First-principles data

When Mo3Ti5C2N2 [C2, monoclinic] is calculated with AM05, the density of states within about 0.4 eV of the Fermi energy is 0.635 states/eV per atom.
When Hf2Ti2VN5 [R-3m] is calculated with r2SCAN-L, the density of states within about 0.4 eV of the Fermi energy is 0.512 states/eV per atom.
When TaSeS [R-3m] (4 + 4 superlattice) is calculated with LDA, the density of states within about 0.4 eV of the Fermi energy is 0.492 states/eV per atom.
When Na on the Pt site (site 3 of 3) in AlPt3 [P4/mbm, tetragonal] (4.17% Na doping) is calculated with PBEsol, the density of states within about 0.4 eV of the Fermi energy is 0.488 states/eV per atom.
When a neutral Ti vacancy in Mo2TiZrSi4 [Pmm2, orthorhombic] (32-atom supercell) is calculated with optPBE-vdW, the density of states within about 0.4 eV of the Fermi energy is 0.697 states/eV per atom.
We ran r²SCAN on Pt2Ta [Immm, orthorhombic] and found that its density of states within about 0.4 eV of the Fermi energy is 0.495 states/eV per atom.
We ran vdW-DF-cx on ZnPd2Pt [Pmmm, orthorhombic] and found that its density of states within about 0.4 eV of the Fermi energy is 0.831 states/eV per atom.
When C18H8N4Se2 [C2/m, monoclinic] (at 1 GPa) is calculated with PBEsol+D3(BJ), the density of states within about 0.4 eV of the Fermi energy is 0.179 states/eV per atom.